Computed values

At the HSE06 hybrid DFT level, Ta on Hf's site next to a vacancy of Hf in HfZrO4 (Pc) (an ordered alloy) shows a net spin moment (charge -1) of 0 μB and a net spin moment (charge -3) of 0 μB.